First-principles data

Q: What does r2SCAN give for Sc3Ir2Zn in P4/mmm?
A: The shear modulus is 72.3 GPa, the Young's modulus is 183 GPa, the Poisson ratio is 0.27, the density is 9.42 g/cm³, the hydrostatic bulk modulus is 131 GPa and the universal anisotropy index is 0.22.

Q: What does r2SCAN+rVV10 give for K3Sm3ThSe8 in R-3m (remark: 4f levels left out)?
A: The energy above hull is 24 meV/atom, the density is 4.99 g/cm³ and the formation energy with spin-orbit coupling is -2.011 eV/atom.

Q: What does r2SCAN give for ScPd8Sn2 in Immm?
A: The mean Bader charge (Sc) is 1.67 e, the mean Bader charge (Pd) is -0.41 e and the mean Bader charge (Sn) is 0.80 e.

Q: What does r2SCAN+rVV10 give for monolayer GeS on Au(111)?
A: The unrelaxed work of separation is 0.829 J/m², the spacing is 2.63 Å, the work function of the contact is 5.31 eV and the change of vacuum level on adding the sheet is -0.704 eV.

Q: What does r2SCAN give for Ba4Ga5 in P63/mmc?
A: The interband ε2 (3 eV) is 14 and the interband ε2 (5 eV) is 4.6.

Q: What does r2SCAN+rVV10 with HSE06 band edges give for As on Te's site in monoclinic GaTe in C2/m (site 4i at 0.34 0 0.32)?
A: The transition level above valence band (0/-1) is 0.05 eV and the transition level below conduction band (0/-1) is 1.63 eV.

Q: What does HSE06 give for C5H6O2S3Se in P2_1/c?
A: The computed least direct gap is 2.61 eV and the computed band gap with spin-orbit coupling is 2.54 eV.

Q: What does r2SCAN give for SrLa2Si6 in P6/mmm?
A: The resistivity times mean free path along worst axis is 23.3 ×10⁻¹⁶ Ω m².

Q: What does r2SCAN+rVV10 with HSE06 band edges give for S on Se's site in γ-GaSe in R3m (site 3a at 0 0 0.29, in the growth that favours it most)?
A: The formation energy with Fermi level at valence band top (charge 0) is 0.06 eV and the formation energy with Fermi level at valence band top (charge -2) is 4.08 eV.

Q: What does optPBE-vdW give for dititanium carbide in P-31m?
A: The computed band gap is 0.00 eV.

Q: What does r2SCAN+rVV10 give for Al2SbP(101) in I-42d (outermost layer a half layer of Al, subsurface Sb, from the bulk band edges)?
A: The surface ionization energy is 5.34 eV.

Task: estimate the r2SCAN+rVV10 result for Pmmn Cu3Al(001) on P41212 TeO2(101) (remark: this method failed a lab check: work of separation).
Answer: work of separation 1.26 J/m²

Q: What does r2SCAN+DMFT at 600 K with a fixed double counting, paramagnetic give for FeGaSn in Fddd?
A: The paramagnet's gap by DMFT is 0.0 eV, the largest instantaneous local moment along one axis by DMFT is 2.10 μB and the paramagnet's largest lasting local moment along one axis by DMFT is 1.34 μB.

Q: What does r2SCAN+rVV10 give for C18H14N2 in C2/c?
A: The computed band gap is 1.70 eV.

Task: estimate the PBEsol result for Sc2InC in R-3m.
Answer: lowest optical phonon at the zone centre (negative if imaginary) 83.26 cm⁻¹, resistivity from phonons at 300 K (in the basal plane) 18.67 μΩ cm, resistivity from phonons at 300 K (along c) 132.6 μΩ cm, electron-phonon coupling constant λ 0.300 and electrons' mean free path at 300 K 9.888 nm

Q: What does r2SCAN+rVV10 give for VInSbF6 in P3 (+1% biaxial strain in the (0001) plane)?
A: The largest spin moment on one atom is 2.357 μB, the energy relative to the unstrained cell is 0.774 meV/atom and the mean in-plane stress, positive in tension is 0.774 GPa.

Task: estimate the a fit to the RPA's screening (on r2SCAN's bands) result for BeSiAs2 in P-4m2.
Answer: inverse range of the screening 1.25 Å⁻¹

Q: What does HSE06 give for Cs2RbTlCl4 in I4/mmm (-2% uniaxial strain along [001])?
A: The computed band gap is 4.96 eV.

Task: estimate the DD-RSH-CAM result for C on Ga's site in zinc-blende GaAs in F-43m.
Answer: zero phonon line (hole capture at charge 0) 1.06 eV, relaxation energy (hole capture at charge 0) 0.20 eV, mean phonon energy (hole capture at charge 0) 26 meV, lower bound on the Huang Rhys factor (hole capture at charge 0) 7.6, classical barrier to nonradiative capture (hole capture at charge 0) 0.94 eV and emission peak if radiative (hole capture at charge 0) 0.86 eV

Q: What does r2SCAN give for Hf2RhPd in C2/m?
A: The states at Fermi level with spin-orbit coupling is 0.64 per eV per atom.

Q: What does PET-OMat-S (machine-learned potential) give for Ba2NiSeO6 in Fm-3m (remark: not the ground state)?
A: The lowest optical phonon at the zone centre (negative if imaginary) is 132.3 cm⁻¹.

Q: What does HSE06 give for He migration by the interstitial mechanism in ZrSiO4 in I41/amd (zircon-type, charge 0)?
A: The migration barrier (along [0 0 1]) is 0.05 eV.

Q: What does r2SCAN+rVV10 give for BaCd2P2 in P-3m1 (at 300 K)?
A: The frequency below which heat is carried in 100 nm grains (50%) is 65 cm-1 and the frequency below which heat is carried in 100 nm grains (90%) is 114 cm-1.

Task: estimate the r2SCAN result for TaV5Pt2 in P-4m2.
Answer: colour CIELAB (L*) 85, colour CIELAB (a*) -1, colour CIELAB (b*) 4 and colour CIELAB (C*) 4

Task: estimate the HSE06 result for interstitial H in barium magnesium tetrafluoride in Cmc2_1.
Answer: transition level above valence band (+1/-1) 6.51 eV and transition level below conduction band (+1/-1) 2.81 eV

Task: estimate the r2SCAN+SOC result for substitutional C on the N site (site 5 of 8) in WMo2CrN4 in P3m1 (12.5% C) (remark: doubtful: the average over energy may be far from the value at the Fermi level itself, and can even change the other way).
Answer: density of states within about 0.4 eV of the Fermi level 0.394 states/eV per atom

Q: What does r2SCAN+U+rVV10 give for NiI2F2 in Cmmm?
A: The field gradient Vzz (Ni) is -11.7 ×10²¹ V/m², the field gradient's asymmetry (Ni) is 0.01, the quadrupole coupling size (Ni) is 45.9 MHz, the highest NQR line (Ni) is 22.9 MHz, the field gradient Vzz (I) is 69.9 ×10²¹ V/m² and the field gradient's asymmetry (I) is 0.07.

Task: estimate the r2SCAN result for Ag2BiTeO6 in R-3.
Answer: electrons per atom (filled shells, Ag 4d) 9.8, band centre from the Fermi level (filled shells, Ag 4d) -1.76 eV, electrons per atom (filled shells, Bi 6s) 1.6, band centre from the Fermi level (filled shells, Bi 6s) -8.40 eV, electrons per atom (filled shells, Bi 6p) 1.2 and band centre from the Fermi level (filled shells, Bi 6p) -4.98 eV

Task: estimate the r2SCAN, against HSE06's band edges result for Mg on Sc's site in Sc2S3 in Fddd.
Answer: defect's donor level, below the conduction-band bottom 1.80 eV, defect's deepest level, from the nearer band edge 0.20 eV and defect's acceptor level, above the valence-band top 0.20 eV

Task: estimate the r2SCAN+rVV10 result for Ag2In2GeSe6 in Cc.
Answer: elastic constant (C11) 60.2 GPa, elastic constant (C12) 28.3 GPa, elastic constant (C13) 18.1 GPa, elastic constant (C22) 50.6 GPa, elastic constant (C23) 25.4 GPa and elastic constant (C33) 60.3 GPa

Task: estimate the r2SCAN+rVV10 result for the cubic ZrN (100)/orthorhombic Bi2TeO6 (010) interface.
Answer: shortest distance across 1.89 Å and interface dipole -4.06 eV

Q: What does r2SCAN with HSE06 band edges give for substitutional Cl on the O site in lutetium orthotantalate in I4_1/a (in the growth that favours it most) (remark: further charges may be stable)?
A: The formation energy with Fermi level at valence band top (charge +1) is -1.51 eV and the formation energy with Fermi level at valence band top (charge 0) is 2.87 eV.